Ga3CuNd (I4mm) was studied in SevenNet-0 (machine-learned potential), where its conventional cell volume (10 atoms) equals 189.9 Å³.
Within r2SCAN meta-GGA, GaFe3 (Immm) is found to have a conventional cell volume (Z = 2) of 97.92 Å³ and a volume per atom of 12.24 Å³.
Within r2SCAN meta-GGA, Zr2Ba5P3 (Imma) is found to have a unit-cell volume of 1541 Å³ and a number of atoms in the cell of 40.
Within PET-OMAD-S (machine-learned potential), PtAg2Cu3 (Cm) is found to have a unit-cell volume (Z = 2) of 166.3 Å³.
Within MACE-MPA-0 (machine-learned potential), LuYSi2O7 (C2/c) is found to have a volume of the conventional unit cell (Z = 4) of 575.6 Å³.
Pt3Rh (Pm-3m) was studied in AM05, where its unit cell volume (Z = 1) equals 58.22 Å³.
lanthanum hexaboride (LaB6) (Pm-3m) was studied in vdW-DF2, where its unit cell volume (Z = 1) equals 73.78 Å³.
In3TeSeS (Cm) was studied in PET-MAD-S 1.6+D3(BJ) (machine-learned potential), where its unit cell volume (Z = 4) equals 733.9 Å³.